We ran r2SCAN on Ca3Cu4 (R-3m) and found that its net moment is 0.00 μB per formula unit.

When Cu2MgS3SeSi (Cm) is calculated with r2SCAN+rVV10, the net moment is 0.00 μB per formula unit.

We ran PBE on MnS3 (P6_3/mcm) and found that its net moment is 0.00 μB per formula unit.

When K2Si2O5 (R3) is calculated with r2SCAN, the net moment is 0.00 μB per formula unit.